Calculated properties

formula, space group, case, functional, result
Fm-3m potassium chloride (100)/Pca21 zirconia(100) junction, -, -, r²SCAN+rVV10, work of separation 0.384 J/m²; shortest distance across 2.68 Å; interface dipole -1.48 eV
MnMoPtNi, Pmmm, -, MACE-MPA-0 (machine-learned potential), volume 13.6 Å³ per atom
CdSiAsP, I212121, wavelength: 1550, "HSE06 with independent particles, at 1550 nm", "refractive index at 1550 nm, if that lies below the direct gap, on HSE06's bands 3.06; birefringence at 1550 nm, if that lies below the direct gap, on HSE06's bands 0.032"
Ba3YB9O18, P63/m, -, DFT (r2SCAN), field gradient Vzz (Y) -6.05 ×10²¹ V/m²; field gradient's asymmetry (Y) 0.00
CaGa2O4, P21/c, "nitrogen on the oxygen site (N(O)), site 4e at 0.14 0.74 0.07, in the growth that favours it most", r²SCAN with HSE06 band edges, formation energy with Fermi level at valence band top (charge +3) -1.43 eV; formation energy with Fermi level at valence band top (charge +2) -0.48 eV; formation energy with Fermi level at valence band top (charge 0) 2.40 eV; formation energy with Fermi level at valence band top (charge -1) 5.33 eV
KCu(HSeO3)2Br, P2/c, -, r²SCAN+U, quadrupole coupling size (Cu) 89.6 MHz; highest NQR line (Cu) 46.3 MHz; field gradient Vzz (H) 2.75 ×10²¹ V/m²; field gradient's asymmetry (H) 0.14; quadrupole coupling size (H) 0.190 MHz; highest NQR line (H) 0.149 MHz
TaNb2Au, P4mm, -, DFT (r2SCAN), volume 17.8 Å³ per atom
CsNdS2, P63/mmc, at 600 K, r²SCAN+rVV10, median free path (heat carriers) 10 nm; median speed (heat carriers) 2.0 km/s; median lifetime (heat carriers) 6.0 ps